Computed values

Q: What does r2SCAN, for the best-conducting or the mean polarisation give for LaCoSb2 (lanthanum cobalt antimonide) (P4/nmm, #129) (remark: above a zero of ε1 at 3.11 eV that is too damped to count)?
A: The energy of the lowest-lying plasmon mode for the most conducting or the mean polarization is 14.51 eV.

Q: What does r2SCAN, for the best-conducting or the mean polarisation give for ZrSnTe (zirconium tin telluride) (P4/nmm, #129) (remark: above a zero of ε1 at 0.77 eV that is too damped to count)?
A: The energy of the lowest-lying plasmon mode for the most conducting or the mean polarization is 17.26 eV.

Task: estimate the r2SCAN, for the best-conducting or the mean polarisation result for LaGeSb (Cmcm) (remark: above a zero of ε1 at 2.40 eV that is too damped to count).
Answer: energy of the lowest-lying plasmon mode for the most conducting or the mean polarization 14.36 eV

Q: What does r2SCAN, for the best-conducting or the mean polarisation give for KSrLaTe7 (Cmcm) (remark: above a zero of ε1 at 3.52 eV that is too damped to count)?
A: The energy of the lowest-lying plasmon mode for the most conducting or the mean polarization is 13.25 eV.

Task: estimate the r2SCAN, for the best-conducting or the mean polarisation result for MgTaN2 (I41/amd).
Answer: energy of the lowest-lying plasmon mode for the most conducting or the mean polarization 2.39 eV